We ran PBE on Na$_2$BrF in P4/mmm and found that its conventional cell volume (Z = 1) is 85.99 Å³ and its volume per atom is 21.50 Å³.
We ran r²SCAN on Sc2HfP2 in Immm and found that its conventional cell volume (10 atoms) is 206.1 Å³ and its volume per atom is 20.61 Å³.
When Pt6ZnIn in P4/mmm is calculated with MACE-MPA-0 (machine-learned potential), the conventional cell volume (8 atoms) is 127.3 Å³.
We ran BEEF-vdW on Au$_2$Al in P6$_3$/mmc and found that its conventional cell volume is 104.6 Å³ and its number of formula units Z is 2.
We ran PBE on Pb$_3$HfTi$_2$O$_9$ in Pm and found that its conventional cell volume is 204.7 Å³ and its number of formula units Z is 1.
We ran PBEsol on hexagonal WC in P-6m2 and found that its conventional cell volume is 20.58 Å³ and its number of formula units Z is 1.
We ran PET-OMat-S (machine-learned potential) on CSi$_2$ in C2/m and found that its conventional cell volume is 288.1 Å³ and its number of formula units Z is 8.
When Be3(PO4)2 in C2/c is calculated with HSE06, the conventional cell volume is 504.9 Å³ and the number of atoms in the cell is 52.
We ran PET-OMat-S (machine-learned potential) on CuGa3As2Te2 in P-4m2 and found that its conventional cell volume is 207.7 Å³, its number of atoms in the cell is 8 and its volume per atom is 25.96 Å³.
When LaPrC$_4$ in P4/mmm is calculated with r²SCAN, the conventional cell volume (6 atoms) is 100.6 Å³.
We ran r²SCAN on LaYO3 in Cm and found that its conventional cell volume (Z = 6) is 456.7 Å³.
We ran r²SCAN on GeP2 in Pa-3 and found that its conventional cell volume (Z = 4) is 212.5 Å³.